First-principles data

MgGeF6 (space group R-3); DFT-r2SCAN; Fröhlich coupling constant α for electrons 3.45; polaron binding energy for electrons 231 meV; e⁻ polaron eff. mass 1.4 m₀; effective LO phonon energy ħω_LO 64 meV
K2Ni3S4 (space group Fddd); DFT-r2SCAN; Fröhlich coupling constant α for electrons 1.79; polaron binding energy for electrons 30 meV; e⁻ polaron eff. mass 1.7 m₀
BiMgO(PO4) (space group P21/c); DFT-r2SCAN; Fröhlich coupling constant α for electrons 4.02; polaron binding energy for electrons 238 meV; e⁻ polaron eff. mass 3.9 m₀; dimensionless Fröhlich hole–phonon coupling constant 6.04; effective LO phonon energy ħω_LO 56 meV
SiH (space group P-3m1); r2SCAN+rVV10 and r2SCAN; Fröhlich coupling constant α for electrons 0.126; polaron binding energy for electrons 9.2 meV; e⁻ polaron eff. mass 0.32 m₀; dimensionless Fröhlich hole–phonon coupling constant 0.134; stabilisation energy of the hole polaron 10 meV
ordered Na0.25Li0.75NH2 (space group I-4); DFT-r2SCAN; Fröhlich coupling constant α for electrons 2.44; polaron binding energy for electrons 159 meV; e⁻ polaron eff. mass 0.90 m₀; dimensionless Fröhlich hole–phonon coupling constant 9.66; effective LO phonon energy ħω_LO 63 meV
TmWO4Br (space group P-1); DFT-r2SCAN; Fröhlich coupling constant α for electrons 4.22; polaron binding energy for electrons 185 meV; e⁻ polaron eff. mass 4.6 m₀; effective LO phonon energy ħω_LO 41 meV
CaGaSbO5 (space group C2/c); DFT-r2SCAN; Fröhlich coupling constant α for electrons 1.92; polaron binding energy for electrons 115 meV; e⁻ polaron eff. mass 0.52 m₀; dimensionless Fröhlich hole–phonon coupling constant 5.69; effective LO phonon energy ħω_LO 59 meV
Ag2AlBS4 (space group I-4); DFT-r2SCAN; Fröhlich coupling constant α for electrons 0.449; polaron binding energy for electrons 19 meV; e⁻ polaron eff. mass 0.28 m₀; dimensionless Fröhlich hole–phonon coupling constant 0.895; stabilisation energy of the hole polaron 39 meV; hole effective mass including the polaron correction 1.2 m₀
VOF3 (space group P21/c); r2SCAN+rVV10 and r2SCAN; Fröhlich coupling constant α for electrons 13.5; effective LO phonon energy ħω_LO 51 meV
YScO3 (space group Ibca); DFT-r2SCAN; Fröhlich coupling constant α for electrons 2.37; polaron binding energy for electrons 187 meV; effective LO phonon energy ħω_LO 76 meV
MgAs4 (space group P4_12_12); DFT-r2SCAN; Fröhlich coupling constant α for electrons 0.531; polaron binding energy for electrons 13 meV; e⁻ polaron eff. mass 1.3 m₀; dimensionless Fröhlich hole–phonon coupling constant 0.486; stabilisation energy of the hole polaron 12 meV; hole effective mass including the polaron correction 1.1 m₀
MgP2O6 (space group C2/c); DFT-r2SCAN; Fröhlich coupling constant α for electrons 2.10; polaron binding energy for electrons 178 meV; e⁻ polaron eff. mass 0.77 m₀; dimensionless Fröhlich hole–phonon coupling constant 6.71; effective LO phonon energy ħω_LO 82 meV